First-principles data

We ran MACE-MPA-0 (machine-learned potential) on MoSi4C5 (space group P3m1, trigonal) and found that its volume of the conventional unit cell (Z = 1) is 109.5 Å³.